Q: What does DFT (LDA) give for Hg4RhNi (I4/mmm)?
A: The conventional cell volume (12 atoms) is 235.6 Å³ and the volume per atom is 19.63 Å³.

Task: estimate the DFT-r2SCAN result for AlIn3P4 (P-43m).
Answer: cell volume V (8 atoms) 194.5 Å³

Q: What does r²SCAN+rVV10 give for WSe5 (P-3)?
A: The cell volume (Z = 8) is 1173 Å³ and the volume per atom is 24.44 Å³.

Task: estimate the DFT-r2SCAN result for SrLaAg2Ge2 (P-3m1).
Answer: cell volume (6 atoms) 150.0 Å³ and volume per atom 25.00 Å³